At the r²SCAN level, Na₃CeV₂Se₆ (C2/m) shows an energy above hull (E_hull) of 20 meV/atom, a cohesive energy of the solid of 4.05 eV per atom, an electronic DOS g(E_F) of 0.44 per eV per atom, a band-structure Sommerfeld coefficient γ_band of 12.4 mJ/(mol K²) and a density of 4.75 g cm⁻³.
At the r²SCAN level, ZrNbCo (Fmmm) shows an energy above hull (E_hull) of 106 meV/atom, a cohesive energy of the solid of 5.72 eV per atom, an electronic DOS g(E_F) of 0.93 per eV per atom, a band-structure Sommerfeld coefficient γ_band of 6.60 mJ/(mol K²) and a density of 8.10 g cm⁻³.
According to r²SCAN, TlAg6O8(NO3) (Fmm2) has an energy above hull (E_hull) of 0.0 meV/atom, a cohesive energy of the solid of 3.20 eV per atom, an electronic DOS g(E_F) of 0.45 per eV per atom, a band-structure Sommerfeld coefficient γ_band of 20.3 mJ/(mol K²), a density of 7.00 g cm⁻³ and a formation energy with SOC of -0.286 eV per atom.
According to r²SCAN, Ti6RuSi2 (P-62m) has an energy above hull (E_hull) of 109 meV/atom, a cohesive energy of the solid of 5.42 eV per atom, an electronic DOS g(E_F) of 0.92 per eV per atom, a band-structure Sommerfeld coefficient γ_band of 19.44 mJ/(mol K²) and a density of 5.23 g cm⁻³.
At the r²SCAN level, BaAu4Ga (C2/m) shows an energy above hull (E_hull) of 60 meV/atom, a cohesive energy of the solid of 3.59 eV per atom, an electronic DOS g(E_F) of 0.35 per eV per atom, a band-structure Sommerfeld coefficient γ_band of 4.92 mJ/(mol K²), a density of 12.26 g cm⁻³ and a formation energy with SOC of -0.494 eV per atom.
According to PBEsol+DMFT, Ta₄FeP (P4/mcc) has an electronic specific heat coefficient of 13.938 mJ/(mol K²).
At the r2SCAN+rVV10 level, Sr₂IrAl (R3m) shows an energy above hull (E_hull) of 58 meV/atom, a cohesive energy of the solid of 4.26 eV per atom, an electronic DOS g(E_F) of 0.62 per eV per atom, a band-structure Sommerfeld coefficient γ_band of 5.80 mJ/(mol K²), a density of 5.02 g cm⁻³ and a formation energy with SOC of -0.434 eV per atom.
According to r²SCAN, CaV₄O₈ (Cm) has an energy above hull (E_hull) of 83 meV/atom, a cohesive energy of the solid of 6.08 eV per atom, an electronic DOS g(E_F) of 0.09 per eV per atom, a band-structure Sommerfeld coefficient γ_band of 2.7 mJ/(mol K²) and a density of 4.46 g cm⁻³.
According to PBEsol, InAl2As3 (Pmn21) has a lowest optical phonon frequency at Γ (imaginary shown as negative) of 44.71 cm^-1, an average linear thermal expansion coefficient at 300 K of 3.856 ×10⁻⁶ K⁻¹, a thermodynamic Grüneisen parameter γ_th at 300 K of 0.498, a heat capacity C_p at 300 K of 136.32 J/(mol K) and an entropy (298.15 K) of 191.28 J/(mol K).
At the r²SCAN level, Li9Ge4 (Cmcm) shows an energy above hull (E_hull) of 11 meV/atom, a cohesive energy of the solid of 2.66 eV per atom, an electronic DOS g(E_F) of 0.19 per eV per atom, a band-structure Sommerfeld coefficient γ_band of 5.9 mJ/(mol K²) and a density of 2.91 g cm⁻³. In the lab, it shows a density of 2.71 g/cm³ (single crystal, X-ray density, X-ray diffraction).
At the PBEsol+DMFT level, a (101̄0)-oriented surface of MnFe (P3̄m1) (t_film = 6.3 Å) shows an electronic specific heat coefficient of 13.450 mJ/(mol K²).
At the r²SCAN level, BaGa2H2 (P-3m1) shows a S_vib at 50 K of 16.5 J/(mol K), a S_vib at 100 K of 48.0 J/(mol K), a S_vib at 200 K of 93.5 J/(mol K), a S_vib at 298 K of 125.0 J/(mol K), a S_vib at 600 K of 192.0 J/(mol K) and a S_vib at 1000 K of 249.0 J/(mol K).
According to r²SCAN, dinickel silicide (Ni₂Si) (Pmmn) has an energy above hull (E_hull) of 51 meV/atom, a cohesive energy of the solid of 5.14 eV per atom, an electronic DOS g(E_F) of 0.36 per eV per atom, a band-structure Sommerfeld coefficient γ_band of 2.52 mJ/(mol K²) and a density of 7.47 g cm⁻³. When Ni2Si (Pnma) is measured, the density is 7.21 g/cm³ (290 K).
According to r2SCAN+U, Li3Mn2Cl8 (C2/m) has an energy above hull (E_hull) of 43 meV/atom, an electronic DOS g(E_F) of 0.43 per eV per atom, a band-structure Sommerfeld coefficient γ_band of 13.0 mJ/(mol K²) and a density of 2.55 g cm⁻³.
According to r2SCAN+rVV10, BaCuTe₂ (I4̄m2) has an energy above hull (E_hull) of 85 meV/atom, a cohesive energy of the solid of 3.85 eV per atom, an electronic DOS g(E_F) of 0.59 per eV per atom, a band-structure Sommerfeld coefficient γ_band of 5.52 mJ/(mol K²), a density of 6.34 g cm⁻³ and a formation energy with SOC of -1.010 eV per atom.
At the r²SCAN level, GaAl11 (P6/mmm) shows an energy above hull (E_hull) of 117 meV/atom, a cohesive energy of the solid of 3.41 eV per atom, an electronic DOS g(E_F) of 0.39 per eV per atom, a band-structure Sommerfeld coefficient γ_band of 11.0 mJ/(mol K²) and a density of 3.06 g cm⁻³.
According to r²SCAN, cuprous nitrate (CuNO₃) (R3̄c) has a constant-volume heat capacity at 50 K of 21.5 J/(mol K), a constant-volume heat capacity at 100 K of 47.5 J/(mol K), a constant-volume heat capacity at 200 K of 71.0 J/(mol K), a constant-volume heat capacity at 298 K of 84.5 J/(mol K), a constant-volume heat capacity at 600 K of 107.0 J/(mol K) and a constant-volume heat capacity at 1000 K of 117.0 J/(mol K).
According to PBEsol+DMFT, YRuPO (P4/nmm) has an electronic specific heat coefficient of 3.944 mJ/(mol K²).
At the PBEsol+DMFT level, Rh₄CoAl₅ (P4/mmm) shows an electronic specific heat coefficient of 7.67 mJ/(mol K²).
According to r2SCAN+U, rhombohedral cobalt zirconium hexafluoride (CoZrF6) has a constant-volume heat capacity at 50 K of 39.2 J/(mol K), a constant-volume heat capacity at 100 K of 91.2 J/(mol K), a constant-volume heat capacity at 200 K of 145.6 J/(mol K), a constant-volume heat capacity at 298 K of 168.8 J/(mol K), a constant-volume heat capacity at 600 K of 190.4 J/(mol K) and a constant-volume heat capacity at 1000 K of 196.0 J/(mol K).
According to r²SCAN, Pd₇SnGe₂ (I4/mmm) has an energy above hull (E_hull) of 30 meV/atom, a cohesive energy of the solid of 4.46 eV per atom, an electronic DOS g(E_F) of 0.30 per eV per atom, a band-structure Sommerfeld coefficient γ_band of 7.0 mJ/(mol K²), a density of 10.34 g cm⁻³ and a formation energy with SOC of -0.487 eV per atom.
At the r²SCAN level, La₃AgGa₂ (P4/mmm) shows an energy above hull (E_hull) of 45 meV/atom, a cohesive energy of the solid of 3.89 eV per atom, an electronic DOS g(E_F) of 0.77 per eV per atom, a band-structure Sommerfeld coefficient γ_band of 10.86 mJ/(mol K²) and a density of 6.78 g cm⁻³.
At the PBEsol+DMFT level, a (100)-oriented surface of ruthenium monoboride (RuB) (Immm) (t_film = 4.3 Å) shows an electronic specific heat coefficient of 4.682 mJ/(mol K²).
According to r2SCAN+rVV10, AlSiTe₃ (P3̄1m) has a S_vib at 50 K of 27.5 J/(mol K), a S_vib at 100 K of 71.5 J/(mol K), a S_vib at 200 K of 137.0 J/(mol K), a S_vib at 298 K of 181.5 J/(mol K), a S_vib at 600 K of 265.0 J/(mol K) and a S_vib at 1000 K of 328.0 J/(mol K).